DFT results

At the r²SCAN and HSE06 level, IrF4 (Fdd2) shows a maximum longitudinal piezoelectric stress coefficient of 0.34 C m⁻², a largest longitudinal piezoelectric charge coefficient of 10.4 pC/N, a maximum piezoelectric strain constant in shear of 8.5 pC/N, a magnitude of d$_h$ of 9.5 pC/N, a longitudinal g$_{max}$ of 297 mV m/N and a maximum thickness-mode electromechanical coupling coefficient k_t² of 9.4 %. According to r2SCAN meta-GGA, Mg4Al6O12Se (I-43m) has a shear modulus of elasticity of 43 GPa and a Young's modulus (Y) of 114 GPa. According to r²SCAN0, Ca24Mg7HgO32 (Fmmm) has a calculated energy gap of 5.21 eV. According to HSE06 hybrid DFT, the (130) surface plane of CaReO$_4$Cl·2H$_2$O (Cmcm, no. 63) (terminated by O (out of ReO$_4$) over ClH$_2$, ReO$_3$ (out of ReO$_4$) and Ca, from the bulk band edges) has a surface electron affinity (EA) of 4.04 eV. At the r2SCAN meta-GGA level, η-MgZn$_2$ (P6$_3$/mmc, no. 194) shows an ω$_{max}$ of 269 cm-1, a centroid of the phonon DOS of 157 cm-1, a Debye temperature θ$_D$ from the average phonon frequency of 300 K, a widest gap in the phonon density of states of 0 cm-1, an energy of zero-point lattice vibrations of 29.1 meV per atom and a mass-specific isochoric heat capacity at 298 K of 0.458 J/(g K). At the r²SCAN+rVV10 level, calcium tantalum oxynitride (Pmc2_1) shows a shear modulus of elasticity of 110 GPa and a Young's modulus (Y) of 274 GPa. At the HSE06 hybrid DFT level, the (101) surface plane of Mo$_2$RhV$_3$ (P4/mmm, no. 123) (t$_{film}$ = 5.7 Å) shows a calculated energy gap of 0.00 eV. At the r2SCAN meta-GGA level, In$_2$Rh$_3$Zr (Cmmm, no. 65) shows an average interband ε₂ between 800 and 2500 nm of 27.